Compound & Symmetry & Method & Result \\
\hline
TlCdFBr₂ & P2₁/m, #11 & vdW-DF-cx & volume of the unit cell 269.2 Å³; number of atoms in the cell 10 \\
stannite Cu₂HgSnSe₄ & I4̄2m, #121 & N12 & volume of the unit cell (Z = 2) 392.3 Å³ \\
MoAu₂ & Cmcm, #63 & MACE-MPA-0 (machine-learned potential) & volume of the unit cell (12 atoms) 202.6 Å³; volume per atom 16.88 Å³ \\
La₂NiCu & P4/mmm, #123 & SevenNet-0 (machine-learned potential) & volume of the unit cell 90.94 Å³; number of atoms in the cell 4 \\